Calculated properties

Compound & Symmetry & Functional & Remark & Result \\
\hline
Sr2SO & Pmma & DFT-r2SCAN & - & cell volume V (Z = 2) 176.6 Å³; volume per atom 22.08 Å³ \\
Ga2InAs2Sb & P1 & r2SCAN+rVV10 & - & cell volume V (6 atoms) 157.2 Å³ \\
Na2ThBr6 & Pnnm & r2SCAN+rVV10 & - & cell volume V 592.9 Å³; number of atoms in the cell 18; volume per atom 32.94 Å³ \\
praseodymium palladium antimonide PrPd2Sb2 & I4/mmm & DFT-PBE & - & cell volume V (10 atoms) 232.2 Å³ \\
HfPt5Al & P4/mmm & SevenNet-0 (machine-learned potential) & - & cell volume V 116.9 Å³; number of formula units Z 1 \\
Sc2Y2Se3S & Pm & r2SCAN+rVV10 & - & cell volume V 170.7 Å³; number of formula units Z 1; volume per atom 21.34 Å³ \\
ordered Ge0.1Si0.9 & R3m & WC & - & cell volume V (hexagonal axes) 617.2 Å³; number of atoms in the cell 30 \\
ethenetetracarbonitrile & Pm-3m & DFT (LDA) & - & cell volume V (20 atoms) 129.4 Å³ \\
spinel CdHo2S4 & - & r2SCAN+rVV10 & - & cell volume V (56 atoms) 1385 Å³ \\
MoRuSi & F-43m & DFT-PBEsol & - & cell volume V (Z = 4) 190.0 Å³ \\
TiOHCl & Pmm2 & DFT-r2SCAN & doubtful & cell volume V 52.00 Å³; number of atoms in the cell 4 \\
Mn-Rh-Pd-Zn compound MnRhPdZn & F-43m & DFT-r2SCAN & - & cell volume V (16 atoms) 223.4 Å³ \\
potassium lithium gadolinium hydride K2LiGdH6 & Fm-3m & r2SCAN+rVV10 & - & cell volume V (Z = 4) 624.8 Å³ \\
copper indium gallium oxide Cu2InGaO4 & P-3m1 & DFT-HSE06 & - & cell volume V 98.80 Å³; number of formula units Z 1 \\
Sn2GeAs4 & C2/m & r2SCAN+rVV10 & - & cell volume V 772.5 Å³; number of atoms in the cell 28 \\
HgLi2GeSe4 & I-42m & r2SCAN+rVV10 & - & cell volume V 386.7 Å³; number of atoms in the cell 16 \\
YRhIn2 & Cmcm & DFT-HSE06 & - & cell volume V (Z = 4) 345.9 Å³ \\
Y-Mg-La compound YMgLa2 & Fm-3m & MS-PBEl & - & cell volume V 532.4 Å³; number of formula units Z 4 \\
Si2TaGeO8 & Pmm2 & DFT-PBEsol & - & cell volume V 130.4 Å³; number of atoms in the cell 12 \\
NaCl-type gallium monotelluride & - & WC & - & cell volume V 201.4 Å³; number of atoms in the cell 8 \\
barium strontium aluminum nitride Ba2SrAl2N4 & Fmmm & DFT-r2SCAN & - & cell volume V 621.0 Å³; number of atoms in the cell 36 \\
yttrium zirconium germanide YZrGe & I4/mmm & r2SCAN+rVV10 & - & cell volume V (12 atoms) 272.8 Å³ \\
Pt-Cu-Ga compound Pt3Cu2Ga & P2/m & DFT-r2SCAN & - & cell volume V (6 atoms) 82.61 Å³ \\
InGaSe2 & P4/mmm & SCAN & - & cell volume V 91.84 Å³; number of formula units Z 1 \\
V-Ga-Fe compound V6GaFe & Pm-3 & DFT-PBEsol & - & cell volume V 100.6 Å³; number of formula units Z 1 \\
NiTeO4 & P21/c & r2SCAN+U & - & cell volume V 132.2 Å³; number of atoms in the cell 12; volume per atom 11.02 Å³ \\
germanium(II) telluride & P63mc & r2SCAN+rVV10 & - & cell volume V (4 atoms) 149.4 Å³ \\
CaBaOS & P63mc & SevenNet-l3i5 (machine-learned potential) & - & cell volume V (8 atoms) 212.2 Å³; volume per atom 26.53 Å³ \\
lithium hafnium nitride Li2HfN2 & P-3m1 & DFT-PBE & - & cell volume V 50.46 Å³; number of atoms in the cell 5 \\
titanium tin oxide TiSnO4 & I-4m2 & AM05 & - & cell volume V 155.9 Å³; number of atoms in the cell 12 \\
strontium osmium oxide SrOsO5 & P21/c & r2SCAN+rVV10 & - & cell volume V 404.3 Å³; number of atoms in the cell 28; volume per atom 14.44 Å³ \\
W2NiAl3 & R-3m & DFT-r2SCAN & - & cell volume V (hexagonal axes) 244.9 Å³; number of atoms in the cell 18 \\